DFT results

formula; symmetry; theory; E_inv (HSE06, negative for inverted bands) [eV]; bandgap calculated using HSE06 with SOC [eV]; topologically nontrivial band gap calculated with HSE06 [eV]
tetragonal ordered AgIn0.5Ga0.5Se2; I-4, No. 82; HSE06 with spin-orbit coupling; 1.20; 1.20; 0.00